DFT results

| Crystal | Space group | Theory | Result |
|---|---|---|---|
| KHgAu5S4 | P2/m, #10 | DFT-r2SCAN | volume 30.7 A^3/atom |
| WOsPt | Ama2, #40 | DFT-r2SCAN | formation energy -0.14 eV per atom |